Calculated properties

compound & space group & method & remark & result \\
\hline
cubic Laves phase HfNi₂ & - & HSE12s & - & volume of the unit cell (Z = 8) 324.6 Å³ \\
tetragonal RhPdBe₂ intermetallic & P4/mmm & r2SCAN & - & unit-cell volume 43.28 Å³; number of formula units Z 1 \\
orthorhombic InAl₃As₂P₂ & Pmm2 & LDA & - & unit cell volume (8 atoms) 177.9 Å³ \\
trigonal GeSi₇O₁₆ & P3₁21 & HSE06 & - & unit-cell volume 947.5 Å³; number of formula units Z 3; volume per atom 13.16 Å³ \\
monoclinic Hg₂Ge₂Bi₃As & C2 & r²SCAN+rVV10 & - & conventional cell volume 494.1 Å³; number of atoms in the cell 16 \\
tetragonal TaTi₂Nb₁₂ intermetallic & I4/m & r²SCAN+SOC & - & conventional cell volume (Z = 2) 536.3 Å³ \\
AgC4N3 & Ima2 & HSE06+D3 & - & unit cell volume 515.1 Å³; number of formula units Z 4 \\
Ag & I4/mmm & PBE & - & unit cell volume 35.63 Å³; number of atoms in the cell 2 \\
tetragonal V₂CuAl intermetallic & P4/mmm & r2SCAN & - & cell volume V (Z = 1) 52.30 Å³ \\
rhombohedral LiTaS₃ (lithium tantalum sulfide) & R3c & PET-OMAD-S+D3(BJ) (machine-learned potential) & - & conventional cell volume (hexagonal axes) 534.7 Å³; number of formula units Z 6 \\
CdSn2O3 & P21/m & PBE & - & volume of the conventional unit cell 233.4 Å³; number of atoms in the cell 12 \\
trigonal LiAuB₂Si₂ & P3̄m1 & PET-OMat-S (machine-learned potential) & - & unit cell volume (6 atoms) 80.73 Å³ \\
L10 FePt & P4/mmm & MACE-MPA-0 (a learned potential that was trained on PBE), at its own relaxed structure and not DFT's & - & cell volume (2 atoms) 28.16 Å³; volume per atom 14.08 Å³ \\
CdPbF6 & R-3 & SevenNet-0 (machine-learned potential) & doubtful: it relaxed to a cell whose proportions differ from the given one's by over 8% & unit cell volume (hexagonal axes) 424.5 Å³; number of atoms in the cell 24 \\
monoclinic LiH₄PCO₃ & P2₁/c & MACE-MPA-0+D3(BJ) (machine-learned potential) & - & unit cell volume 406.3 Å³; number of formula units Z 4 \\
orthorhombic KNaO (potassium sodium oxide) & Cmmm & PBEsol & - & unit-cell volume (12 atoms) 247.9 Å³ \\
orthorhombic RbPaF₆ (rubidium protactinium fluoride) & Cmme & r2SCAN & - & cell volume V (Z = 4) 576.3 Å³; volume per atom 18.01 Å³ \\
monoclinic NiPdGe₂ (nickel palladium germanide) & P2₁/m & r2SCAN & - & volume of the unit cell 115.1 Å³; number of formula units Z 2 \\
rhombohedral Mg₃VNi₄ intermetallic & R3̄m & r2SCAN & - & unit cell volume (hexagonal axes) 315.6 Å³; number of atoms in the cell 24 \\
monoclinic Sr₂AgBiS₄ (strontium silver bismuth sulfide) & P2/m & r²SCAN+rVV10 & - & volume of the unit cell (Z = 1) 197.1 Å³ \\
tetragonal Pb₄SnTe₅ (lead tin telluride) & I4/mmm & PBEsol & - & cell volume V (Z = 2) 659.7 Å³ \\
cubic NiSn₂ intermetallic & Fm3̄m & HSE06 & - & cell volume 239.3 Å³; number of formula units Z 4; volume per atom 19.94 Å³ \\
monoclinic InGaAsSb & Cc & LDA & - & unit cell volume 441.0 Å³; number of formula units Z 4 \\
monoclinic Cu₇Au₃Ga₄ intermetallic & C2/m & r2SCAN & - & unit cell volume (28 atoms) 392.0 Å³ \\